Simulation summary

At the PET-OMat-S (machine-learned potential) level, Hg2PCl in P3m1 shows a unit cell volume (Z = 1) of 120.1 Å³ and a volume per atom of 30.03 Å³.
According to r²SCAN, Ag2ScInS4 in I-4 has a unit cell volume of 390.5 Å³ and a number of atoms in the cell of 16.
At the r²SCAN level, MgRh3 in Pm-3m shows a unit cell volume of 56.80 Å³ and a number of formula units Z of 1.
According to r²SCAN, Na₃TeO₄Cl in P4̄3m, no. 215 has a unit cell volume of 158.9 Å³ and a number of formula units Z of 1.
According to optB88-vdW, Al₃In₃P₂Sb₄ in P3m1, no. 156 has a unit cell volume (Z = 1) of 356.6 Å³ and a volume per atom of 29.72 Å³.
According to MACE-MPA-0 (machine-learned potential), TiAu3 in Pm-3m has a unit cell volume (4 atoms) of 71.09 Å³ and a volume per atom of 17.77 Å³.
At the PET-MAD-S 1.6 (machine-learned potential) level, InLiO in P4/mmm shows a unit cell volume of 39.61 Å³ and a number of formula units Z of 1.
At the HSE level, Sc3Ru2Ni in P4/mmm shows a unit cell volume (6 atoms) of 96.45 Å³.
According to r²SCAN+rVV10, GeSb₂Te₄ in R3m, no. 160 has a unit cell volume (hexagonal axes) of 663.6 Å³ and a number of atoms in the cell of 21.
At the GGA-PBEsol level, Ta₅Mo₃ in P4/mmm, no. 123 shows a unit cell volume (Z = 1) of 132.7 Å³.
At the GGA-PBEsol level, Mg₂AsCl in R3m, no. 160 shows a unit cell volume (hexagonal axes) of 311.3 Å³ and a number of formula units Z of 3.
At the r²SCAN level, Ga₂Cu₄Y in I4/mmm, no. 139 shows a unit cell volume of 204.8 Å³ and a number of atoms in the cell of 14.